Calculated properties

* K2PtC2 (space group P-3m1), interstitial H: r²SCAN+rVV10, against HSE06's band edges trap depth of the deepest defect level, relative to the nearest band edge 0.43 eV, donor transition level below the conduction band minimum 1.22 eV, acceptor transition level relative to the valence band maximum 1.56 eV, formation energy of interstitial H⁺ with the Fermi level at the valence band maximum 0.92 eV